{"compound": "rhombohedral Al3GaO6", "space_group": "R3, No. 146", "method": "PET-OMat-S (machine-learned potential)", "cell volume (hexagonal axes) [Å³]": 272.2, "number of formula units Z": 3}
{"compound": "rhombohedral NaAg2BiBr6", "space_group": "R3, No. 146", "method": "DFT-r2SCAN", "cell volume (hexagonal axes, 30 atoms) [Å³]": 905.4}
{"compound": "orthorhombic CdSeO4 (cadmium selenate)", "space_group": "Cmcm, No. 63", "method": "DFT-HSE06", "cell volume (24 atoms) [Å³]": 352.8, "volume per atom [Å³]": 14.70}
{"compound": "Pb7STe6", "space_group": "R-3m", "method": "PET-OMAD-S (machine-learned potential)", "cell volume (hexagonal axes) [Å³]": 1354, "number of atoms in the cell": 42, "volume per atom [Å³]": 32.24}
{"compound": "monoclinic AgAuCl4 (silver tetrachloroaurate)", "space_group": "P21/c, No. 14", "method": "DFT-r2SCAN", "cell volume [Å³]": 295.1, "number of formula units Z": 2}
{"compound": "trigonal LaTiRuO6", "space_group": "P312, No. 149", "method": "r2SCAN+U", "cell volume [Å³]": 119.4, "number of atoms in the cell": 9}
{"compound": "HgThTe2", "space_group": "Fm-3m", "method": "r2SCAN+rVV10", "cell volume [Å³]": 460.8, "number of atoms in the cell": 16}
{"compound": "Cd4S3Se", "space_group": "I4/mmm", "method": "DFT-PBEsol", "cell volume [Å³]": 324.0, "number of formula units Z": 2}
{"compound": "Zn3GaAl", "space_group": "P63mc", "method": "DFT-r2SCAN", "cell volume (Z = 2) [Å³]": 153.0}
{"compound": "tetragonal Cd2SiCAs4", "space_group": "I-4, No. 82", "method": "r2SCAN+rVV10", "cell volume [Å³]": 334.6, "number of atoms in the cell": 16, "volume per atom [Å³]": 20.91}
{"compound": "rhombohedral Sb2S2Se", "space_group": "R-3m, No. 166", "method": "rVV10", "cell volume (hexagonal axes, 15 atoms) [Å³]": 392.8}
{"compound": "tetragonal CoAl3", "space_group": "P4/mmm, No. 123", "method": "DFT-PBE", "cell volume [Å³]": 56.83, "number of formula units Z": 1}